DFT results

At the DFT-PBEsol level, LiAlO₂ (Aem2, orthorhombic) shows an energy relative to the I4̄2d ordering of 88.76 meV/atom.